Boltzmann equation in r2SCAN run on RaPo [Fm-3m], temperature: 300 finished: avg. lattice thermal conductivity (LTC) at room temperature with the r2SCAN meta-GGA = 5.04 W/(m K), minimum over directions of the lattice thermal conductivity κl at room temperature from r2SCAN Boltzmann transport = 5.04 W/(m K), κph anisotropy ratio (max/min, 300 K, r2SCAN-BTE) = 1.00, average phonon linewidth-to-frequency ratio at room temperature from the Boltzmann transport equation with r2SCAN = 1.10 %, off-diagonal share of the lattice thermal conductivity at room temperature from r2SCAN Boltzmann transport = 1.00 %